{"formula": "TiNb2", "sg": "I4/mmm", "xc": "DFT (r2SCAN)", "cell volume [Å³]": 106.1, "number of formula units Z": 2}
{"formula": "Ge₂SeS", "sg": "P2₁/m", "xc": "r2SCAN+rVV10", "cell volume [Å³]": 178.9, "number of atoms in the cell": 8, "volume per atom [Å³]": 22.36}
{"formula": "K2H2S", "sg": "C2/c", "xc": "DFT (r2SCAN)", "cell volume (20 atoms) [Å³]": 410.3}
{"formula": "CdZn₃Se₂Te₂", "sg": "Cm", "xc": "DFT (PBEsol)", "cell volume [Å³]": 424.3, "number of formula units Z": 2}
{"formula": "ZrW₁₄Mo", "sg": "Cmmm", "xc": "DFT (r2SCAN)", "cell volume (Z = 2) [Å³]": 516.8, "volume per atom [Å³]": 16.15}
{"formula": "Zn₆STeSe₄", "sg": "C2/m", "xc": "DFT (r2SCAN)", "cell volume (Z = 2) [Å³]": 462.4}
{"formula": "Sn₂S₃Te", "sg": "C2", "xc": "DFT (PBEsol)", "cell volume [Å³]": 362.6, "number of atoms in the cell": 12}
{"formula": "Mn2SnSiO6", "sg": "P-1", "xc": "r2SCAN+U+rVV10", "cell volume (80 atoms) [Å³]": 950.4}